When cubic cesium hexabromostannate(IV) is calculated with HSE06, corrected for spin-orbit coupling, the theoretical band gap is 2.60 eV.
When Sr2ScVO6 [Fm-3m] is calculated with HSE06, the theoretical band gap is 2.67 eV.
We ran PBEsol on LiY2C3O9F [P-6m2] and found that its theoretical band gap is 3.99 eV.
We ran HSE06 on K2NaCa2TiSi7O19(OH) [P-1] and found that its theoretical band gap is 5.36 eV.
When Cs2Hf3O6(O2) [P2_1/m] is calculated with r2SCAN0, the theoretical band gap is 4.53 eV.
When V4PdSi5 [P4/mmm] is calculated with MS-B86bl, the theoretical band gap is 0.00 eV.
When Zn2Sn2As3Sb [C2] (-1.6% biaxial strain in the (001) plane) is calculated with HISS, the theoretical band gap is 0.93 eV.
We ran HSE06 on the (010) surface plane of Cd3S2Se [Cc] (thickness t = 10.9 Å) and found that its theoretical band gap is 2.27 eV.